Calculated properties

## IrCo4 (I4/m, No. 87)
LDA results
density of states within about 0.2 eV of the Fermi level: 1.649 states/eV per atom
spin polarisation near the Fermi level: -3.25 %
largest spin moment on one atom: 1.275 μB

## MoIr2Co (Cmcm), +0.75% biaxial strain in the (001) plane
SG4 results
density of states within about 0.2 eV of the Fermi level: 0.870 states/eV per atom
energy relative to the unstrained cell: 2.954 meV/atom
mean in-plane stress, positive in tension: 4.823 GPa

## MoO2I2 (C2/c, No. 15)
LDA results
density of states within about 0.2 eV of the Fermi level: 0.219 states/eV per atom

## YIn2Ga2Sb5 (Immm)
r²SCAN results
density of states within about 0.2 eV of the Fermi level: 0.620 states/eV per atom

## V3Mn3Sb2 (R32, No. 155)
PBEsol results
density of states within about 0.2 eV of the Fermi level: 1.001 states/eV per atom

## MgNi4Ga3 (R-3m), at 8 GPa
PBEsol results
density of states within about 0.2 eV of the Fermi level: 0.427 states/eV per atom

## Mn2CoGa (F-43m), +3.6% biaxial strain in the (001) plane
AM05 results
density of states within about 0.2 eV of the Fermi level: 1.107 states/eV per atom
mean Fermi velocity: 1.855 10⁵ m/s
spin polarisation near the Fermi level: -30.45 %
largest spin moment on one atom: 2.948 μB

## Ti2V2CN3 (Cmmm, No. 65), +2.4% [001] uniaxial strain
AM05 results
density of states within about 0.2 eV of the Fermi level: 0.492 states/eV per atom

## Lu2CoNi3 (R-3m)
r2SCAN+rVV10 results
density of states within about 0.2 eV of the Fermi level: 0.689 states/eV per atom
spin polarisation near the Fermi level: -27.62 %
largest spin moment on one atom: 1.593 μB

## ZrCu2Ga (P4/mmm, No. 123)
BEEF-vdW results
density of states within about 0.2 eV of the Fermi level: 0.843 states/eV per atom
mean Fermi velocity: 3.633 10⁵ m/s

## ordered MoSi0.5Ge1.5 (Cm, No. 8), (010)-oriented surface, 8.2 Å thick
LDA results
density of states within about 0.2 eV of the Fermi level: 0.685 states/eV per atom

## Li2BaBiP (I4mm, No. 107)
PBEsol results
density of states within about 0.2 eV of the Fermi level: 0.191 states/eV per atom

## Zr3N2 (R-3m, No. 166), -2.4% [1-100] uniaxial strain
r2SCAN+SOC results
density of states within about 0.2 eV of the Fermi level: 0.385 states/eV per atom

## VMo2SiN2 (P4mm)
BEEF-vdW results
density of states within about 0.2 eV of the Fermi level: 0.648 states/eV per atom

## Mo2TiSi3 (Amm2, No. 38), -0.75% [010] uniaxial strain
rev-vdW-DF2 results
density of states within about 0.2 eV of the Fermi level: 0.162 states/eV per atom
energy relative to the unstrained cell: 0.751 meV/atom
uniaxial stress, positive in tension: -2.280 GPa

## ordered Hf1.5Ti0.5CGe (P3m1, No. 156)
HSE06 results
remark: doubtful
density of states within about 0.2 eV of the Fermi level: 0.271 states/eV per atom

## Ba3LaO4 (C2/m), -1.5% biaxial strain in the (001) plane
HSE06 results
density of states within about 0.2 eV of the Fermi level: 0.211 states/eV per atom
energy relative to the unstrained cell: 4.501 meV/atom
mean in-plane stress, positive in tension: -2.531 GPa

## V3Mo2Cr4 (P-3m1), +3% shear strain between [1-100] and [11-20]
EV93 results
density of states within about 0.2 eV of the Fermi level: 0.567 states/eV per atom

## Pt8Sn (I4/mmm)
LDA results
density of states within about 0.2 eV of the Fermi level: 1.024 states/eV per atom

## CoRhAl (F-43m)
r²SCAN results
density of states within about 0.2 eV of the Fermi level: 0.635 states/eV per atom
mean Fermi velocity: 3.589 10⁵ m/s
spin polarisation near the Fermi level: -43.16 %
largest spin moment on one atom: 2.113 μB

## ZrSnSe2Te2 (P-3m1, No. 164), +3% (0001) biaxial strain, out-of-plane dimension fixed
LDA results
density of states within about 0.2 eV of the Fermi level: 0.292 states/eV per atom

## NbTiN (P4/nmm, No. 129)
BEEF-vdW results
density of states within about 0.2 eV of the Fermi level: 0.423 states/eV per atom
shear modulus (Hill average): 85.84 GPa
Young's modulus (Hill average): 224.6 GPa
elastic constant C11: 348.1 GPa
elastic constant C12: 165.8 GPa
elastic constant C13: 131.0 GPa

## TaWIr6 (P-6m2), +2% biaxial strain in the (0001) plane
r²SCAN results
density of states within about 0.2 eV of the Fermi level: 0.430 states/eV per atom
energy relative to the unstrained cell: 24.81 meV/atom
mean in-plane stress, positive in tension: 13.16 GPa

## Ta3Mn2Ag (P4/mmm, No. 123), lattice fixed to that of Hf3Mn2Ag
PBEsol results
density of states within about 0.2 eV of the Fermi level: 0.837 states/eV per atom